Computed values

formula & space group & case & functional & remark & result \\
\hline
B2 AgCd & - & (001) biaxial strain, ε = +0.75% & WC & - & electronic DOS in a window of about ±0.2 eV centered on the Fermi energy 0.254 states/eV per atom; mean Fermi velocity ⟨v$_{F}$⟩ 15.13 10⁵ m/s; energy difference ΔE with respect to the unstrained lattice 0.463 meV per atom; average in-plane normal stress (+ tensile, − compressive) 0.231 GPa \\
Ag$_{2}$In$_{2}$S$_{5}$Zn & Cm & In vacancy (V$_\text{In}$), 2a position (0.81, 0, 0.8), optimal growth conditions for forming this defect & r2SCAN with HSE06 band edges & further charges may be stable & formation energy with the Fermi level at midgap 1.92 eV \\